Simulation summary

- SbTe2 (space group Cmce, orthorhombic): r2SCAN+rVV10 cell volume 377.5 Å³, number of atoms in the cell 12
- Hf2Ni2AlSb (space group I-42d): r²SCAN volume of the conventional unit cell 428.6 Å³, number of atoms in the cell 24
- ordered Sc0.8In0.2N (space group I4/mmm, tetragonal): r²SCAN volume of the conventional unit cell 232.9 Å³, number of atoms in the cell 20, volume per atom 11.65 Å³
- Lu2Nb3N (space group P4/nmm, tetragonal): r²SCAN volume of the unit cell 433.4 Å³, number of atoms in the cell 24
- AcNbO4 (space group Cmc21, orthorhombic): r²SCAN unit cell volume 341.3 Å³, number of atoms in the cell 24
- AlSi3N5 (space group Pna21, orthorhombic): r²SCAN unit-cell volume 384.1 Å³, number of atoms in the cell 36
- W4Mo (space group P-1, triclinic): HSEsol+SOC unit cell volume 77.58 Å³, number of formula units Z 1
- Hg2UCl5 (space group I4/mmm): r2SCAN+rVV10 volume of the unit cell (16 atoms) 498.7 Å³
- LaAu2Hg2 (space group I4/mmm): PBEsol cell volume V 230.9 Å³, number of atoms in the cell 10, volume per atom 23.09 Å³
- KAuTe (space group P63/mmc, hexagonal): LDA unit cell volume 174.4 Å³, number of formula units Z 2
- Ca2Pt2Sn (space group Immm): r²SCAN unit cell volume 225.9 Å³, number of formula units Z 2
- diamond cubic Si (space group Fd-3m, cubic): GFN1-xTB (tight binding) unit cell volume 175.9 Å³, number of atoms in the cell 8, volume per atom 21.98 Å³
- ordered PbSe0.75Te0.25 (space group P4/mmm, tetragonal): PBEsol conventional cell volume (8 atoms) 237.9 Å³, volume per atom 29.74 Å³
- In3Al2SbS6 (space group C2/m): PET-MAD-S 1.6 (machine-learned potential) unit cell volume (Z = 2) 527.2 Å³, volume per atom 21.97 Å³
- Ca3Si2O7 (space group P21/c, monoclinic): r²SCAN unit cell volume (48 atoms) 642.2 Å³
- Heusler Co2FeGe: r2SCAN+D4 unit cell volume (Z = 4) 184.0 Å³, volume per atom 11.50 Å³
- SbNS2F6 (space group C2/m, monoclinic): r2SCAN+D4 volume of the conventional unit cell 328.2 Å³, number of formula units Z 2
- TaAl2W6Ti3 (space group Imm2, orthorhombic): r²SCAN unit cell volume 384.3 Å³, number of atoms in the cell 24, volume per atom 16.01 Å³
- Ta3WCo6 (space group P1, triclinic): PBEsol unit cell volume 127.9 Å³, number of atoms in the cell 10
- ScRh2Sb (space group P4/mmm): r²SCAN unit cell volume 66.64 Å³, number of formula units Z 1
- BGa3Al4N8 (space group P3m1, trigonal): LDA volume of the unit cell (Z = 1) 163.7 Å³
- GaBr2I (space group P63/mmc, hexagonal): r²SCAN (remark: doubtful: it relaxed to a cell whose proportions differ from the given one's by over 8%) cell volume (Z = 2) 324.5 Å³, volume per atom 40.56 Å³
- chalcopyrite CdGeP2 (space group I-42d, tetragonal): rev-vdW-DF2 cell volume (16 atoms) 363.0 Å³, volume per atom 22.69 Å³
- Mg2ZnO3 (space group Ama2): LDA unit cell volume (24 atoms) 339.2 Å³